First-principles data

| Crystal | Space group | System | Functional | Remark | Result |
|---|---|---|---|---|---|
| Fe3Al | Fm-3m | +2.4% biaxial strain in the (111) plane | PET-OMat-S (machine-learned potential) | - | lowest zone-center optical phonon frequency (negative if imaginary) 177.4 cm^-1 |
| BN | F-43m, #216 | V_B-H_i | DFT-HSE06 | v_B(-3) may not be converged | E_bind (energy cost of separating the pair) for V_B^3- + H_i^+ → (V_B–H_i)^2- 7.40 eV |
| amorphous Ge9Ag5Te66S20 | - | - | r²SCAN+rVV10 | a learned potential made the glass; this method failed its lab check; its conductivities tend to be low | vibrational thermal conductivity at 100 K in the Allen–Feldman model 0.135 W/mK; vibrational thermal conductivity at 150 K in the Allen–Feldman model 0.141 W/mK; vibrational thermal conductivity at 200 K in the Allen–Feldman model 0.143 W/mK; vibrational thermal conductivity at 250 K in the Allen–Feldman model 0.144 W/mK; vibrational thermal conductivity at 400 K in the Allen–Feldman model 0.145 W/mK; vibrational thermal conductivity at 500 K in the Allen–Feldman model 0.145 W/mK |
| Cu2CdGeSe2S2 | Fmm2, #42 | V_S, under the most favorable growth conditions for the defect | r²SCAN with HSE06 band edges | further charges may be stable | defect formation energy with EF halfway between the VBM and CBM 1.47 eV |
| Au2Zn8In | C2/m | - | DFT-r2SCAN | - | imaginary part of the dielectric constant due to interband transitions at 0.5 eV 124; imaginary part of the dielectric constant due to interband transitions at 0.75 eV 86; imaginary part of the dielectric constant due to interband transitions at 1 eV 56; imaginary part of the dielectric constant due to interband transitions at 1.25 eV 48; imaginary part of the dielectric constant due to interband transitions at 1.5 eV 41; imaginary part of the dielectric constant due to interband transitions at 2 eV 26 |
| Mg2SnSiAs4 | I-4 | Mg on Sn's site | r²SCAN+rVV10 with HSE06 band edges | further charges may be stable | transition level ε(−/2−) measured from the VBM 0.76 eV; transition level ε(−/2−) measured down from the CBM 1.13 eV |
| ScIrCoIn | I-4m2, #119 | - | DFT-r2SCAN | - | volume per atom 15.7 A^3/atom |
| Na3Li2Cu3Ti4O12 | C2/m, #12 | - | r²SCANh, of the electrons alone, at long wavelengths | - | refractive index 2.230; birefringence 0.331 |